Simulation summary

1. Li2BaZrS4 (space group #121): HSE06 calculated electronic band gap 3.6 eV
2. Rb2HfCl4Br2 (space group #87): DD-RSH-CAM calculated electronic band gap 6.8 eV